{"formula": "BiCaBa2O6", "sg": "R-3, rhombohedral", "xc": "r2SCAN meta-GGA", "crystal density [g cm⁻³]": 6.37, "formation energy ΔE_cp relative to the most competing phases [meV atom⁻¹]": 69, "atomization energy per atom [eV atom⁻¹]": 4.80, "density of states at the Fermi level [per eV per atom]": 0.59}
{"formula": "RhScPr2O6", "sg": "P21/c, monoclinic", "xc": "r2SCAN meta-GGA", "crystal density [g cm⁻³]": 6.89, "formation energy ΔE_cp relative to the most competing phases [meV atom⁻¹]": -5}
{"formula": "LiH2AsO4", "sg": "P42cm", "xc": "r2SCAN+rVV10", "crystal density [g cm⁻³]": 2.91, "formation energy ΔE_cp relative to the most competing phases [meV atom⁻¹]": 54, "atomization energy per atom [eV atom⁻¹]": 4.05}
{"formula": "SnNi4Hf", "sg": "F-43m, cubic", "xc": "r2SCAN meta-GGA", "crystal density [g cm⁻³]": 11.04, "formation energy ΔE_cp relative to the most competing phases [meV atom⁻¹]": 56, "atomization energy per atom [eV atom⁻¹]": 5.06, "density of states at the Fermi level [per eV per atom]": 0.67}
{"formula": "Na2BeSiO4", "sg": "I-4", "xc": "r2SCAN meta-GGA", "crystal density [g cm⁻³]": 2.91, "formation energy ΔE_cp relative to the most competing phases [meV atom⁻¹]": 10, "atomization energy per atom [eV atom⁻¹]": 5.42}
{"formula": "Nb2ZrO6F2", "sg": "Cmm2, orthorhombic", "xc": "r2SCAN meta-GGA", "crystal density [g cm⁻³]": 4.09, "atomization energy per atom [eV atom⁻¹]": 6.57}
{"formula": "Ti5CuSb3", "sg": "P63/mcm", "xc": "r2SCAN meta-GGA", "crystal density [g cm⁻³]": 7.05, "formation energy ΔE_cp relative to the most competing phases [meV atom⁻¹]": -49, "atomization energy per atom [eV atom⁻¹]": 4.43, "density of states at the Fermi level [per eV per atom]": 0.53}
{"formula": "HgCu3S8", "sg": "R-3, rhombohedral", "xc": "r2SCAN+rVV10", "crystal density [g cm⁻³]": 5.22, "formation energy ΔE_cp relative to the most competing phases [meV atom⁻¹]": 39, "atomization energy per atom [eV atom⁻¹]": 3.31, "density of states at the Fermi level [per eV per atom]": 0.45}
{"formula": "Cu2IBr", "sg": "P-4m2, tetragonal", "xc": "r2SCAN+rVV10", "crystal density [g cm⁻³]": 5.67, "atomization energy per atom [eV atom⁻¹]": 3.03}
{"formula": "Al2Pd2U", "sg": "P4/nmm, tetragonal", "xc": "r2SCAN meta-GGA", "crystal density [g cm⁻³]": 8.94, "formation energy ΔE_cp relative to the most competing phases [meV atom⁻¹]": 90, "atomization energy per atom [eV atom⁻¹]": 4.82, "density of states at the Fermi level [per eV per atom]": 0.69}
{"formula": "ZnLiN", "sg": "F-43m, cubic", "measured": "density 4.61 g/cm³ (antifluorite type)", "xc": "r2SCAN meta-GGA", "crystal density [g cm⁻³]": 4.98, "formation energy ΔE_cp relative to the most competing phases [meV atom⁻¹]": -96, "atomization energy per atom [eV atom⁻¹]": 3.00}
{"formula": "YPt5Sb", "sg": "R-3m", "xc": "r2SCAN meta-GGA", "crystal density [g cm⁻³]": 15.46, "formation energy ΔE_cp relative to the most competing phases [meV atom⁻¹]": 79, "atomization energy per atom [eV atom⁻¹]": 5.71, "density of states at the Fermi level [per eV per atom]": 0.43}
{"formula": "Mn2Li7O2F7", "sg": "I4/mmm, tetragonal", "xc": "r2SCAN+U", "crystal density [g cm⁻³]": 3.31, "formation energy ΔE_cp relative to the most competing phases [meV atom⁻¹]": 41}
{"formula": "ZrYNS2", "sg": "Fddd, orthorhombic", "xc": "r2SCAN meta-GGA", "crystal density [g cm⁻³]": 4.15, "atomization energy per atom [eV atom⁻¹]": 6.11}
{"formula": "Re2K4OCl10", "sg": "I4/mmm, tetragonal", "xc": "r2SCAN meta-GGA", "crystal density [g cm⁻³]": 3.36, "formation energy ΔE_cp relative to the most competing phases [meV atom⁻¹]": 11, "atomization energy per atom [eV atom⁻¹]": 3.67}
{"formula": "FeNiNaO3", "sg": "P21/m, monoclinic", "xc": "r2SCAN+U", "crystal density [g cm⁻³]": 5.07, "formation energy ΔE_cp relative to the most competing phases [meV atom⁻¹]": 13}
{"formula": "BiAsTe2Se", "sg": "R3m", "xc": "r2SCAN+rVV10", "crystal density [g cm⁻³]": 6.94, "formation energy ΔE_cp relative to the most competing phases [meV atom⁻¹]": 38, "atomization energy per atom [eV atom⁻¹]": 2.82}
{"formula": "Ni2FeF6", "sg": "P42/mnm", "xc": "r2SCAN+U", "crystal density [g cm⁻³]": 4.60, "formation energy ΔE_cp relative to the most competing phases [meV atom⁻¹]": 4}
{"formula": "Hf2Br6Cl", "sg": "C2/m, monoclinic", "xc": "r2SCAN+rVV10", "crystal density [g cm⁻³]": 5.37, "formation energy ΔE_cp relative to the most competing phases [meV atom⁻¹]": 21, "atomization energy per atom [eV atom⁻¹]": 4.22}
{"formula": "B2S3Cl2", "sg": "P21, monoclinic", "xc": "r2SCAN+D4", "crystal density [g cm⁻³]": 1.79, "formation energy ΔE_cp relative to the most competing phases [meV atom⁻¹]": 3}
{"formula": "SnCaI4", "sg": "P21/m, monoclinic", "xc": "r2SCAN+rVV10", "crystal density [g cm⁻³]": 4.55, "formation energy ΔE_cp relative to the most competing phases [meV atom⁻¹]": 1, "atomization energy per atom [eV atom⁻¹]": 3.10}
{"formula": "Pd3CuH4", "sg": "Pm-3m", "xc": "r2SCAN meta-GGA", "crystal density [g cm⁻³]": 9.68, "formation energy ΔE_cp relative to the most competing phases [meV atom⁻¹]": 74, "atomization energy per atom [eV atom⁻¹]": 3.21, "density of states at the Fermi level [per eV per atom]": 0.23}
{"formula": "Zn3Li4Si", "sg": "P-6m2, hexagonal", "xc": "r2SCAN+rVV10", "crystal density [g cm⁻³]": 3.27, "atomization energy per atom [eV atom⁻¹]": 2.21, "density of states at the Fermi level [per eV per atom]": 0.434}
{"formula": "Pd2Li10O7", "sg": "I-4m2, tetragonal", "xc": "r2SCAN meta-GGA", "crystal density [g cm⁻³]": 3.87, "formation energy ΔE_cp relative to the most competing phases [meV atom⁻¹]": 59, "atomization energy per atom [eV atom⁻¹]": 3.98}